DFT results

compound & space group & case & theory & remark & result \\
\hline
intermetallic Zn$_3$Al & No. 123 & - & DFT-r2SCAN & - & ΔE$_f$ 0.04 eV per atom \\
Ag3VO4 & C2/c & (11-1) surface, ending in half a plane of Ag over O, from the bulk band edges & DFT-r2SCAN & - & CBM depth below vacuum 4.48 eV \\
calcium copper germanide (CaCu$_2$Ge) & No. 194 & - & DFT-r2SCAN & - & real part ε$_1$ of the complex permittivity for 633 nm light -6.0; ε$_2$ at 633 nm 13 \\
sodium holmium bromide (Na$_3$HoBr$_6$) & No. 146 & - & DFT-HSE06 & 4f levels left out & computed direct band gap 5.86 eV \\